According to r2SCAN+D3(BJ)-ATM, tantalum substituting for niobium in Mo₅VNb₂ in I4/mmm (dopant: Ta, 12.5%) has a density of states within about 0.4 eV of the Fermi level of 0.595 states/eV per atom.

According to r2SCAN, Mg3HfPd12 in P4/mmm has a wavelength (dip in reflectance) of 740 nm and a reflectance (dip in reflectance) of 50 %.

At the HSE06 level, CdCu₂SiS₂Se₂ in Fmm2 (remark: without LO-TO splitting) shows a top optical phonon of 480 cm⁻¹.

At the r2SCAN+rVV10 level, In₃AgAs₂S₂ in P-4m2 (600 K) shows a median speed (heat carriers along the best direction) of 1.3 km/s and a median lifetime (heat carriers along the best direction) of 2.7 ps.

According to r2SCAN+SOC, valence-band holes in Ge₂As₂Te₅ in P-3m1 (remark: The undoped crystal's own electrons and holes change the coefficient by 10 μV/K or more up to 10¹⁸ per cm³ at 300 K, up to 10¹⁹ at 600 K and up to 10²⁰ at 900 K, and the second set's often at heavier doping and lower temperature too. Those values hang on the gap, and on giving electrons and holes the same relaxation time. r2SCAN usually makes a gap too narrow. HSE06 gives these bands a gap of 0.37 eV) has a Seebeck coefficient at 300 K (doping 1e+18 per cm³) of 395 μV/K, a Seebeck coefficient at 300 K (doping 1e+19 per cm³) of 289 μV/K, a Seebeck coefficient at 300 K (doping 1e+20 per cm³) of 146 μV/K and a Seebeck coefficient at 300 K (doping 1e+21 per cm³) of 44 μV/K.

At the r2SCAN level, YPS₄ in I4₁/acd shows a shear modulus of 24.9 GPa, a Young's modulus of 62.9 GPa, a Poisson ratio of 0.26, a density of 2.99 g/cm³, a hydrostatic bulk modulus of 44.1 GPa and a universal anisotropy index of 0.24.

According to r2SCAN+rVV10 with HSE06 band edges, silicon substituting for phosphorus in rock salt LaP has a unpaired electrons (charge 0) of 1.

At the r2SCAN+rVV10 level, Mn2Se3 in R-3m shows an interband ε2 (3 eV) of 6.0 and an interband ε2 (5 eV) of 5.3.

According to the RPA on a reaction (on r2SCAN's orbitals, with some energies from r2SCAN+U), Ni₃P₂O₈ in Cmce (remark: from its rivals) has a mean voltage with Li down to 1.5 V by the RPA of 2.94 V.

According to r2SCAN, a Mo₃V₂H(112) slab in I-4m2 has a surface energy of 2.99 J/m².

At the r2SCAN+rVV10 level, Mn₃P₂S₇ in P3m1 shows a magnetisation with spins free to turn of 0.00 T and a net moment per magnetic atom with spins free to turn of 0.00 μB.

At the r2SCAN level, Pd₄Hf₂ScSi₄ in Immm shows a states at the Fermi level of 0.46 per eV per atom.

At the r2SCAN+rVV10 level, Gd₂AsIBr in P3m1 shows a net moment of 0.00 μB per atom.

According to r2SCAN+rVV10, HgCdTe₂(100) [zincblende (110)]/InS(010) has a work of separation of 0.50 J/m², a shortest distance across of 2.54 Å and an interface dipole of -1.16 eV.

At the MACE-MPA-0+D3(BJ) (machine-learned potential) level, a sheet of ZrTiS4 in P2/m (2 layers) shows a cleavage energy of 0.44 J/m².

According to r2SCAN+DMFT at 600 K with a fixed double counting, Co₁₅Mn₂Sm₂ in R-3m (double counting: fixed, bands: r2scan, kelvin: 600) (remark: 4f levels left out) has a magnetic ions' share of the states at the poorer edge of the gap by DMFT, taken as 0 if there is no gap or a wide band sets it of 0.00 %.